## LaGe (Cmcm)
r2SCAN results
specific heat capacity at 300 K: 0.239 kJ/(kg K)
electronic contribution to the heat capacity: 0.8 J/(mol K)